Computed values

compound & symmetry & functional & cell volume (Z = 2) [Å³] \\
\hline
yttrium oxytelluride (Y$_2$O$_2$Te) & I4/mmm & CHGNet 0.3.0+D3(BJ) (machine-learned potential) & 187.2 \\